1. KC2Sb [Cmcm]: r²SCAN volume per atom 22.2 A^3/atom
2. Fm-3m BaS(100) on R-3m BaNiF6(10-10): r²SCAN+rVV10 with HSE06 band edges valence-band offset (BaS minus BaNiF6) 2.63 eV, conduction-band offset (BaS minus BaNiF6) 1.72 eV
3. Ba5Sb2O2 [P4/mmm]: HSE calculated Eg 0.88 eV
4. calcium metastannate [R-3], neutral Sn vacancy, Sn-rich: r²SCAN defect formation enthalpy ΔHf 10.71 eV
5. Ba7Ir(BO3)6 [R-3]: r²SCAN Nv at room temperature 6.5e+20 cm^-3, VB1–VB2 splitting in the spin channel of the VBM 0.23 eV, depth of the opposite-spin valence-band top below the VBM 0.20 eV
6. Pd2RuTe2 [Ibam]: r²SCAN ε″ (interband, 0.5 eV) 55, ε″ (interband, 0.75 eV) 40, ε″ (interband, 1 eV) 27, ε″ (interband, 1.25 eV) 20, ε″ (interband, 1.5 eV) 23, ε″ (interband, 2 eV) 26
7. BaLaCuSe3 [Pnma], (001) surface, ending in Ba over Se: r²SCAN+rVV10 outward shift δz of outer Ba atoms with respect to mid-slab -0.55 angstrom
8. Sc4Ti2C3S3 [C2/c]: r²SCAN volume per atom 14.3 A^3/atom
9. RbTlCuBr6 [P1]: r²SCAN+U+rVV10 mean Bader basin volume V_Bader of Rb 29.3 Å3, mean Bader basin volume V_Bader of Tl 20.0 Å3, mean Bader basin volume V_Bader of Cu 13.0 Å3, mean Bader basin volume V_Bader of Br 38.2 Å3
10. NH4AsO2 [P21/c]: r²SCAN and r²SCAN+rVV10 high-frequency dielectric constant ε∞ 3.14, ε0 − ε∞ 4.18, refraction index 1.77, optical anisotropy Δn 0.162, below-bandgap Fresnel reflectance 0.078, electronic polarizability 7.34 Å³ per formula unit
11. Pb3P2S8 [P2_13]: r²SCAN+rVV10 energy above the hull (EAH) 0.0 meV/atom, cohesive energy 3.69 eV atom⁻¹, calculated density 4.78 g/cc, formation energy per atom including spin-orbit coupling -0.478 eV atom⁻¹; vs measured: density = 4.788 g/cm³ (cubic, X-ray density)
12. Hg3TeSe2 [Cc], holes: r²SCAN with spin–orbit coupling (remark: The undoped crystal's own electrons and holes change the coefficient by 10 μV/K or more up to 10¹⁹ per cm³ at 300 K, up to 10²⁰ at 600 K and up to 10²⁰ at 900 K, and the second set's often at heavier doping and lower temperature too. Those values, of which some even have their sign reversed, hang on the gap, and on giving electrons and holes the same relaxation time. r2SCAN can close a real gap. HSE06 gives these bands a gap of 0.01 eV) maximum PF/τ at room temperature 4.9 ×10¹⁰ W/(m K² s), maximum PF/τ at 600 K 17 ×10¹⁰ W/(m K² s), maximum PF/τ at 900 K 31 ×10¹⁰ W/(m K² s)
13. C5H12MnN2O9 [P-1]: r²SCAN+U+rVV10 Nv at room temperature 1.4e+21 cm^-3, VB1–VB2 splitting in the spin channel of the VBM 0.02 eV, depth of the opposite-spin valence-band top below the VBM 0.02 eV
14. (0 0 1)-oriented ordered In0.75Al0.25N surface [Cm], terminated by half a plane of In over In and N and, on the other side, terminated by half a plane of In over N: r²SCAN average surface energy of the two slab faces 2.10 J m-2, average tensile surface stress (τ11 + τ22)/2 1.7 N/m
15. ordered ScHf0.5Zr0.5P2 [P2/m]: r²SCAN density of states at the Fermi level with spin-orbit coupling 0.37 per eV per atom, E_coh (SOC) 5.75 eV atom⁻¹
16. Mn2SiO3(OH)2·H2O [Pca2_1]: r²SCAN+U+rVV10 and HSE06 static dielectric constant 7.5